## GeSi7 (space group R3m)
GFN1-xTB (tight binding) results
unit cell volume (hexagonal axes): 533.6 Å³
number of formula units Z: 3

## Sn<sub>3</sub>In (space group I4/mmm)
DFT (r2SCAN) results
unit cell volume: 216.2 Å³
number of formula units Z: 2
volume per atom: 27.03 Å³